Simulation summary

## LiVN2 [I-42d, no. 122]
DFT (r2SCAN) results
cell volume V (Z = 4): 179.8 Å³